{"compound": "BiCuOSe (1 0 2) surface", "space_group": "P4/nmm", "system": "terminated by CuO over Se, from the bulk band edges", "method": "r²SCAN", "E_vac − E_VBM [eV]": 4.49}
{"compound": "C8H9ClO2", "space_group": "Pnma", "method": "r2SCAN+rVV10 shifted to the HSE06 gap", "RI (long-wavelength limit)": 1.75, "high-frequency dielectric constant ε∞": 3.06, "refractive index at 589 nm": 1.79, "birefringence Δn at long wavelengths": 0.127, "birefringence (λ = 589 nm)": 0.145, "constringence": 25}
{"compound": "Li2Nd2Si3", "space_group": "Cmcm", "method": "r²SCAN", "Bader partial charge averaged over Li sites [e]": 0.83, "Bader partial charge averaged over Nd sites [e]": 1.41, "Bader partial charge averaged over Si sites [e]": -1.49}
{"compound": "Na2BeSiO4", "space_group": "P21/c", "system": "O self-interstitial, in the growth limit that most favours this defect", "method": "r2SCAN with HSE06 band edges", "formation energy E_f of the defect with charge +1 for a Fermi level at the top of the valence band [eV]": 1.55, "formation energy E_f of the defect with charge 0 for a Fermi level at the top of the valence band [eV]": 2.62, "formation energy E_f of the defect with charge -1 for a Fermi level at the top of the valence band [eV]": 6.31, "formation energy E_f of the defect with charge -2 for a Fermi level at the top of the valence band [eV]": 10.76}
{"compound": "CuP4S3Br", "space_group": "P-1", "method": "HSE06", "calculated VBM–CBM gap [eV]": 2.93}
{"compound": "CaRh4O8", "space_group": "R-3m", "method": "r²SCAN", "K0 [GPa]": 94}
{"compound": "La4Bi2S9 (2 0 1) surface", "space_group": "Pnma", "system": "terminated by LaS over S and La, from the bulk band edges", "method": "r2SCAN+rVV10", "E_vac − E_VBM [eV]": 5.73}
{"compound": "PtIn5", "space_group": "P21/m", "method": "r²SCAN", "energy width ΔE of the hyperbolic window [eV]": 0.00, "⟨ε2^inter⟩ (800–2500 nm)": 76}